DFT results

trigonal AlCaIO₆ [P3̄1c]; r2SCAN; quadrupole coupling size (Al): 1.91 MHz; highest NQR line (Al): 0.572 MHz; field gradient Vzz (I): 1.57 ×10²¹ V/m²; field gradient's asymmetry (I): 0.00; quadrupole coupling size (I): 26.1 MHz; highest NQR line (I): 7.83 MHz
tetragonal Al₄Co₃Mn [P4/mmm]; PBEsol; volume: 11.6 Å³ per atom
tetragonal AlBCu₂Se₄ [I4̄], point defect Si_{B}; r2SCAN with HSE06 band edges; transition level above valence band (+1/-1): 1.74 eV; transition level below conduction band (+1/-1): 0.90 eV
tetragonal InTi₃ [I4/mmm]; r2SCAN; states at the Fermi level per eV per atom of its element (Ti 3d): 0.68; states at the Fermi level per eV per atom of its element (In 5s): 0.010; states at the Fermi level per eV per atom of its element (In 5p): 0.27
tetragonal Ca₅Ga₂In [I4/mcm]; r2SCAN; energy of formation: -0.48 eV per atom
monoclinic Cl₂F₂Na₂Zn [C2/m]; r2SCAN; distance to the next valence band: 0.22 eV
Sc4C2O [R-3m]; r2SCAN; field gradient Vzz (C): 0.46 ×10²¹ V/m²; field gradient's asymmetry (C): 0.00; field gradient Vzz (O): -1.55 ×10²¹ V/m²; field gradient's asymmetry (O): 0.00; quadrupole coupling size (O): 0.958 MHz; highest NQR line (O): 0.287 MHz
monoclinic PdS₆Ta₂ [C2/m], (100) in-plane biaxial strain of +3%, no out-of-plane cell relaxation; r2SCAN+D3(BJ); mean distance to the nearest neighbour: 2.419 Å; shortest distance from S to its first shell of neighbours: 2.342 Å; longest distance from S to its first shell of neighbours: 2.624 Å
SbO2F [Cc]; r2SCAN; electron Frohlich coupling: 2.12; electron polaron binding: 124 meV; electron polaron mass: 0.72 m_e; hole Frohlich coupling: 6.46; mean longitudinal polar phonon: 57 meV
orthorhombic GaNbRu₃Ti [Amm2], under uniaxial strain of +3% in the [001] direction, other dimensions fixed; r2SCAN (remark: without LO-TO splitting); top optical phonon: 267 cm⁻¹
Np(BH4)3 [Fm-3c]; r2SCAN shifted to the HSE06 gap; onset of direct absorption at 10 per μm: 3.59 eV; direct absorption at 589 nm: 0.00 per μm; efficiency of an ideal solar cell 0.5 μm thick by direct absorption: 1.2 %
tetragonal ordered GeTe₀.₈Se₀.₂ [I4/mmm]; HSE06+SOC; undoped conductivity over relaxation time (600 K): 0.99 ×10¹⁸ per Ω m s; undoped conductivity over relaxation time (900 K): 4.8 ×10¹⁸ per Ω m s
monoclinic Au₈Ge₂In₃ [C2/m]; r2SCAN; field gradient Vzz (Ge): 13.0 ×10²¹ V/m²; field gradient's asymmetry (Ge): 0.23; quadrupole coupling size (Ge): 61.7 MHz; highest NQR line (Ge): 10.2 MHz
hexagonal Ba₃NaO₉Os₂ [P6₃/mmc]; r2SCAN; magnon bandwidth: 40 meV
Cu10Te4S13 [Cm]; r2SCAN; energy above hull: 19 meV/atom; cohesive energy: 3.40 eV/atom; density: 4.76 g/cm³; formation energy with spin-orbit coupling: -0.194 eV/atom
monoclinic ZrO2 [P21/c], F on O's site next to Mg on Zr's site; PBE0; binding energy (positive if they attract) (F_O(+1) + Mg_Zr(-2) → F_O–Mg_Zr(-1)): 0.90 eV
rhombohedral Ce₂(C₃H₂O₆)₃·6H₂O [R32]; HSE06; calculated least direct gap: 4.00 eV
tetragonal In₃Pd₂Pt [P4/mmm]; PBEsol; bulk modulus: 145 GPa
hexagonal CuGeNd₃S₇ [P6₃]; r2SCAN (remark: without LO-TO splitting); top optical phonon: 426 cm⁻¹
orthorhombic GaGe₂Rh [Cmcm]; r2SCAN; states at the Fermi level: 0.20 per eV per atom
trigonal CNTa₂ [P3m1]; LDA; density of states within about 0.2 eV of the Fermi level: 0.579 states/eV per atom; mean Fermi velocity: 3.605 10⁵ m/s
monoclinic CoI₄Rb₂ [P2₁/m]; r2SCAN+U+rVV10; distance to the next valence band of its spin: 0.00 eV
amorphous Nb61Si39 oxide; r2SCAN+rVV10 (remark: a learned potential made the glass); density: 3.351 g/cm³; Young's modulus: 49.778 GPa; mean coordination of the cations: 4.831; mean bond length: 1.833 Å; formation energy: -2.853 eV/atom
tetragonal GeHf₂Nb [P4/mmm]; rSCAN; volume: 18.8 Å³ per atom
monoclinic As₄CaSr₂U [P2/m]; r2SCAN+rVV10; net moment: 0.00 μB per atom
InNb3O9 [P21], holes; r2SCAN+SOC (remark: The holes are so heavy that they may hop rather than move in bands, which the calculation assumes); Seebeck coefficient at 300 K (doping 1e+18 per cm³): 766 μV/K; Seebeck coefficient at 300 K (doping 1e+19 per cm³): 568 μV/K; Seebeck coefficient at 300 K (doping 1e+20 per cm³): 370 μV/K; Seebeck coefficient at 300 K (doping 1e+21 per cm³): 177 μV/K
monoclinic Br₆CuOs [C2/m]; r2SCAN+U+rVV10; volume: 26.9 Å³ per atom
CuAu-ordered copper aluminium diselenide [P4̄m2], holes; r2SCAN+SOC; highest power factor over relaxation time (300 K): 11 ×10¹⁰ W/(m K² s); highest power factor over relaxation time (600 K): 33 ×10¹⁰ W/(m K² s); highest power factor over relaxation time (900 K): 60 ×10¹⁰ W/(m K² s)
tetragonal ordered LaGa₃.₅Al₀.₅ [P4̄m2]; r2SCAN; wavelength (dip in reflectance): 510 nm; reflectance (dip in reflectance): 61 %
spinel nickel cobalt sulfide, point defect V_{S}[0], 28-site supercell; r2SCAN; density of states within about 0.4 eV of the Fermi level: 0.616 states/eV per atom
cubic Ag₂O(110) with a fcc Pt(110) overlayer; r2SCAN+rVV10; shortest distance across: 2.02 Å; interface dipole: 1.16 eV
Ca6Zn5Si [Cmmm]; r2SCAN; field gradient Vzz (Si): -0.92 ×10²¹ V/m²; field gradient's asymmetry (Si): 0.28